Calculated properties

Crystal & Symmetry & Method & Result \\
\hline
C7H4INO4 & P2_1/c, no. 14 & r2SCAN+rVV10 & magnitude of the I quadrupole coupling constant 1995 MHz; frequency of the uppermost I NQR line 597 MHz \\
K2Co(H2P2O7)2·2H2O & P-1, no. 2 & r2SCAN+U & magnitude of the Co quadrupole coupling constant 97.2 MHz; frequency of the uppermost Co NQR line 20.1 MHz \\
Cs3Zn(NO3)I4 & Pnma & r2SCAN+rVV10 & magnitude of the N quadrupole coupling constant 0.079 MHz; frequency of the uppermost N NQR line 0.062 MHz \\
C17H15NNiO5S & P-1, no. 2 & r2SCAN+rVV10 & magnitude of the Ni quadrupole coupling constant 36.3 MHz; frequency of the uppermost Ni NQR line 18.1 MHz; electric field gradient (EFG) Vzz at sulfur nuclei -24.1 ×10²¹ V/m²; (Vxx − Vyy)/Vzz at the S site 0.78; magnitude of the S quadrupole coupling constant 40.4 MHz; frequency of the uppermost S NQR line 22.2 MHz \\
C14H14ClNO6 & P-1, no. 2 & r2SCAN+rVV10 & magnitude of the Cl quadrupole coupling constant 67.6 MHz; frequency of the uppermost Cl NQR line 33.9 MHz \\
Bi(SO3)F & P21/m & DFT (r2SCAN) & magnitude of the S quadrupole coupling constant 36.1 MHz; frequency of the uppermost S NQR line 18.1 MHz; electric field gradient (EFG) Vzz at fluorine nuclei 10.9 ×10²¹ V/m²; (Vxx − Vyy)/Vzz at the F site 0.05 \\
GaGeV8S16 & P-4m2, no. 115 & DFT (r2SCAN) & magnitude of the Ge quadrupole coupling constant 2.51 MHz; frequency of the uppermost Ge NQR line 0.395 MHz \\
Cr2TaSe6 & C2/m, no. 12 & r2SCAN+rVV10 & magnitude of the Ta quadrupole coupling constant 1147 MHz; frequency of the uppermost Ta NQR line 238 MHz \\
Ag2HgSeI2 & Cmc21 & r2SCAN+rVV10 & magnitude of the I quadrupole coupling constant 104 MHz; frequency of the uppermost I NQR line 27.7 MHz \\
MgZnNi4O8 & C2/m, no. 12 & r2SCAN+U & magnitude of the Zn quadrupole coupling constant 9.15 MHz; frequency of the uppermost Zn NQR line 2.51 MHz \\
BaMg11Al & C2/m, no. 12 & DFT (r2SCAN) & magnitude of the Al quadrupole coupling constant 2.22 MHz; frequency of the uppermost Al NQR line 0.591 MHz \\
BaPdScSe3 & P2_1/m, no. 11 & r2SCAN+rVV10 & magnitude of the Sc quadrupole coupling constant 5.40 MHz; frequency of the uppermost Sc NQR line 1.06 MHz \\
Hf2ZrNiPd3As4 & Pm, no. 6 & DFT (r2SCAN) & magnitude of the Ni quadrupole coupling constant 4.18 MHz; frequency of the uppermost Ni NQR line 2.26 MHz \\
CaLa2I6 & C2/m, no. 12 & r2SCAN+rVV10 & magnitude of the La quadrupole coupling constant 11.1 MHz; frequency of the uppermost La NQR line 2.17 MHz \\
Cd2Sn2SbP3 & C2 & r2SCAN+rVV10 & magnitude of the Sb quadrupole coupling constant 349 MHz; frequency of the uppermost Sb NQR line 97.9 MHz \\
KCeCr2O8 & P-3m1 & r2SCAN+U & magnitude of the Cr quadrupole coupling constant 3.31 MHz; frequency of the uppermost Cr NQR line 1.65 MHz \\
Cs2ThBr4Cl2 & C2/m, no. 12 & r2SCAN+rVV10 & magnitude of the Th quadrupole coupling constant 1126 MHz; frequency of the uppermost Th NQR line 328 MHz; electric field gradient (EFG) Vzz at bromine nuclei 6.19 ×10²¹ V/m²; (Vxx − Vyy)/Vzz at the Br site 0.58; magnitude of the Br quadrupole coupling constant 46.2 MHz; frequency of the uppermost Br NQR line 24.4 MHz \\
PdPt8Cu2 & C2/m & DFT (r2SCAN) & magnitude of the Cu quadrupole coupling constant 4.94 MHz; frequency of the uppermost Cu NQR line 2.49 MHz \\
CoGeF6 & R-3, no. 148 & r2SCAN+U & magnitude of the Ge quadrupole coupling constant 1.68 MHz; frequency of the uppermost Ge NQR line 0.279 MHz; electric field gradient (EFG) Vzz at fluorine nuclei 15.8 ×10²¹ V/m²; (Vxx − Vyy)/Vzz at the F site 0.17 \\
Y6GeBi2Te3 & C2/m, no. 12 & r2SCAN+rVV10 & magnitude of the Bi quadrupole coupling constant 38.0 MHz; frequency of the uppermost Bi NQR line 6.19 MHz \\
Zr2TiNiPd3As4 & Pm, no. 6 & DFT (r2SCAN) & magnitude of the Ni quadrupole coupling constant 4.72 MHz; frequency of the uppermost Ni NQR line 2.36 MHz \\
KBaHI2 & P4/nmm & r2SCAN+rVV10 & magnitude of the Ba quadrupole coupling constant 35.2 MHz; frequency of the uppermost Ba NQR line 17.6 MHz; electric field gradient (EFG) Vzz at hydrogen nuclei -0.061 ×10²¹ V/m²; (Vxx − Vyy)/Vzz at the H site 0.00; magnitude of the H quadrupole coupling constant 0.0042 MHz; frequency of the uppermost H NQR line 0.0032 MHz \\
C16H13ClO3S & P-1 & r2SCAN+rVV10 & magnitude of the Cl quadrupole coupling constant 69.3 MHz; frequency of the uppermost Cl NQR line 34.7 MHz \\
La3MgO & Imm2, no. 44 & r2SCAN+rVV10 & magnitude of the O quadrupole coupling constant 2.13 MHz; frequency of the uppermost O NQR line 0.637 MHz \\